Simulation summary

Na₃Np₄O₁₂ (R3̄, rhombohedral)
functional: r2SCAN+U
energy above the convex hull: 58 meV/atom
calculated density: 7.11 g/cm³

Au₂GeBi (Pmmn, orthorhombic)
functional: r2SCAN
mean atoms-in-molecules (AIM) basin volume for Au: 22.7 Å^3
mean atoms-in-molecules (AIM) basin volume for Ge: 17.5 Å^3
mean atoms-in-molecules (AIM) basin volume for Bi: 27.3 Å^3

AlHf4N2S (P-6m2)
functional: r2SCAN
volume-normalized absorption cross section of a small nanosphere in water (400–700 nm): 15 μm²/μm³
volume-normalized absorption cross section of a small nanosphere in water (700–1350 nm): 5.6 μm²/μm³

SrAlO(BO3) (Pccn)
functional: r2SCAN
electron polaron coupling constant α: 3.01
polaron binding energy for electrons: 167 meV
effective mass of the electron polaron: 0.97 mₑ
average LO phonon energy: 53 meV

Ag₂Cr₂RhS₆ (C2/m, monoclinic)
functional: r2SCAN
C11: 98.8 GPa
C12: 40.0 GPa
C13: 39.2 GPa
C22: 102 GPa
C23: 31.5 GPa
C33: 164 GPa

Sb₂S₃ (C2/m, monoclinic), v_Sb, on the 4i (0.13, 0, 0.49) site
functional: r2SCAN+rVV10 with HSE06 band edges
(1+/3-) CTL above the VBM: 0.73 eV
(1+/3-) CTL below the CBM: 0.88 eV

rhombohedral KPrTe₂(101̄1)/rhombohedral MgPdF₆(112̄0) heterointerface
functional: r2SCAN+rVV10 with HSE06 band edges
remark: 4f levels left out
VBO (KPrTe₂ − MgPdF₆): 2.19 eV
CBO (KPrTe₂ − MgPdF₆): -0.44 eV

Na₂CeSb₂S₆ (C2/m, monoclinic)
functional: r2SCAN+rVV10
cerium 5d occupation number per atom: 2.1
cerium 4f occupation number per atom: 1.0
VBM-referenced center of mass of the occupied Ce 4f partial DOS: -1.23 eV
antimony 5s occupation number per atom: 1.9
VBM-referenced center of mass of the occupied Sb 5s partial DOS: -7.80 eV
antimony 5p occupation number per atom: 2.2

NdIrP (I4₁md, tetragonal)
functional: r2SCAN
volume per atom: 20 A^3/atom

ZrAuCu₄ (F4̄3m, cubic), under biaxial strain of +1.6% in the (111) plane, other dimensions fixed
functional: r2SCAN
lowest zone-centre optic mode frequency (negative when imaginary): 95.06 1/cm

PdSe2 (P21/c)
functional: r2SCAN+rVV10
energy above the convex hull: 10 meV/atom
atomization energy per atom: 3.60 eV atom⁻¹
calculated density: 6.68 g/cm³
measured: PdSe2 (distorted pyrite-type orthorhombic, Pbca): density 6.77 g/cm³

LaRhIn₅ (P4/mmm, tetragonal)
functional: r2SCAN
imaginary part of the interband dielectric function at 0.5 eV: 39
imaginary part of the interband dielectric function at 0.75 eV: 35
imaginary part of the interband dielectric function at 1 eV: 28
imaginary part of the interband dielectric function at 1.25 eV: 28
imaginary part of the interband dielectric function at 1.5 eV: 27
imaginary part of the interband dielectric function at 2 eV: 25